Formula  Space group  Case  Functional  Result
hexagonal yttrium nickel antimonide YNiSb  P63/mmc  -  HSE06  computed fundamental gap including spin–orbit effects 0.00 eV
tetragonal Ca2ZrPt4Ga3 intermetallic  P-4m2  -  r²SCAN  computed fundamental gap including spin–orbit effects 0.00 eV
BaxCa1−xO (x = 0.892)  Fm-3m  random solid solution  HSE06  computed fundamental gap including spin–orbit effects 3.42 eV; computed bowing parameter b of the energy gap 1.32 eV
tetragonal BaIr4Sn6 intermetallic  I-42m  -  r²SCAN  computed fundamental gap including spin–orbit effects 0.00 eV